Calculated properties

| crystal | space group | functional | Fermi-level density of states g(E_F) in the presence of SOC [per eV per atom] |
|---|---|---|---|
| Al1 Ir4 La2 Sn3 | P-4m2, #115 | r²SCAN | 0.58 |